Simulation summary

At the r2SCAN+rVV10 with HSE06 band edges level, a S substitutional on O (SO) in Au$_2$(SeO$_3$)$_2$(SeO$_4$) (Cmc2$_1$) (Wyckoff site 8b, x = 0.08, y = 0.04, z = 0.18) shows a number of unpaired electrons per defect of charge +1 of 1 and a number of unpaired electrons per defect of charge 0 of 0.00.

At the r2SCAN with HSE06 band edges level, a vacant Sb site (VSb) in arsenopyrite-type RuSbS shows a number of unpaired electrons per defect of charge +1 of 0.00 and a number of unpaired electrons per defect of charge -2 of 1.

According to r2SCAN+rVV10 with HSE06 band edges, a Sb substitutional on Sn (SbSn) in Cu$_2$MgSnTe$_4$ (I$\bar{4}$) has a number of unpaired electrons per defect of charge +1 of 0.00 and a number of unpaired electrons per defect of charge 0 of 1.

At the r2SCAN+rVV10 with HSE06 band edges level, a N substitutional on Se (NSe) in In$_2$Se$_3$ (Cc) (Wyckoff position 4a (0.14, 0.27, 0.9)) (remark: further charges may be stable) shows a number of unpaired electrons per defect of charge 0 of 1 and a number of unpaired electrons per defect of charge -1 of 0.00.

At the r2SCAN with HSE06 band edges level, Zn vacancy in ZnTi(BO3)2 (P21/c) shows a number of unpaired electrons per defect of charge +2 of 0.00, a number of unpaired electrons per defect of charge +1 of 1, a number of unpaired electrons per defect of charge 0 of 0.00, a number of unpaired electrons per defect of charge -1 of 1 and a number of unpaired electrons per defect of charge -2 of 0.00.

According to r2SCAN with HSE06 band edges, a vacant S site (VS) in Ag$_2$Al$_2$Se$_3$S (C2) has a number of unpaired electrons per defect of charge +2 of 0.00, a number of unpaired electrons per defect of charge 0 of 0.00 and a number of unpaired electrons per defect of charge -1 of 1.

According to r2SCAN with HSE06 band edges, a N substitutional on O (NO) in Mg$_6$CdZnO$_8$ (P4/mmm) (2f site at (0, 0.5, 0)) has a number of unpaired electrons per defect of charge 0 of 1 and a number of unpaired electrons per defect of charge -1 of 0.00.

At the r2SCAN with HSE06 band edges level, a vacant Ba site (VBa) in BaZnO$_2$ (P3$_1$21) (remark: further charges may be stable) shows a number of unpaired electrons per defect of charge -1 of 1 and a number of unpaired electrons per defect of charge -2 of 0.00.

At the r2SCAN+rVV10 with HSE06 band edges level, a Si substitutional on Al (SiAl) in SrAl$_2$Se$_4$ (Cccm) (remark: further charges may be stable) shows a number of unpaired electrons per defect of charge +1 of 0.00, a number of unpaired electrons per defect of charge 0 of 1, a number of unpaired electrons per defect of charge -1 of 0.00 and a number of unpaired electrons per defect of charge -3 of 0.00.

According to r2SCAN+rVV10 with HSE06 band edges, a Ba interstitial ($\mathrm{Ba_{i}}$) in BaAgAs (P6$_3$/mmc) has a number of unpaired electrons per defect of charge +2 of 0.00 and a number of unpaired electrons per defect of charge +1 of 1.

At the r2SCAN with HSE06 band edges level, N vacancy in orthorhombic BeSiN2 (Pna21) (site 4a at 0.08 0.62 0.37) shows a number of unpaired electrons per defect of charge +3 of 0.00, a number of unpaired electrons per defect of charge +1 of 0.00, a number of unpaired electrons per defect of charge 0 of 1, a number of unpaired electrons per defect of charge -1 of 0.00, a number of unpaired electrons per defect of charge -2 of 1 and a number of unpaired electrons per defect of charge -3 of 0.00.

At the r2SCAN with HSE06 band edges level, a Ni substitutional on vanadium ($\mathrm{Ni_{V}}$) in CaV$_2$O$_6$ (C2/m) shows a number of unpaired electrons per defect of charge +2 of 3, a number of unpaired electrons per defect of charge 0 of 1, a number of unpaired electrons per defect of charge -1 of 4 and a number of unpaired electrons per defect of charge -2 of 3.

According to r2SCAN+rVV10 with HSE06 band edges, Bi on Mo's site in 2H-MoS2 (P63/mmc) has a number of unpaired electrons per defect of charge 0 of 1 and a number of unpaired electrons per defect of charge -2 of 1.

At the r2SCAN with HSE06 band edges level, a Hf interstitial ($\mathrm{Hf_{i}}$) in Ca$_6$HfO$_8$ (Fm$\bar{3}$m) (remark: further charges may be stable) shows a number of unpaired electrons per defect of charge +4 of 0.00, a number of unpaired electrons per defect of charge +3 of 1, a number of unpaired electrons per defect of charge +1 of 3, a number of unpaired electrons per defect of charge -1 of 1 and a number of unpaired electrons per defect of charge -2 of 0.00.

According to r2SCAN with HSE06 band edges, Cu at an interstitial site ($\mathrm{Cu_{i}}$) in anatase TiO$_2$ (I4$_1$/amd) (remark: further charges may be stable) has a number of unpaired electrons per defect of charge +3 of 0.00, a number of unpaired electrons per defect of charge +2 of 1 and a number of unpaired electrons per defect of charge +1 of 0.00.

According to r2SCAN+rVV10 with HSE06 band edges, a vacant Cd site (VCd) in ordered Cd$_{0.5}$Zn$_{0.5}$Te (Cm) (Wyckoff position 2a (0.24, 0, 0.74)) has a number of unpaired electrons per defect of charge +2 of 0.00, a number of unpaired electrons per defect of charge 0 of 0.00, a number of unpaired electrons per defect of charge -1 of 1 and a number of unpaired electrons per defect of charge -2 of 0.00.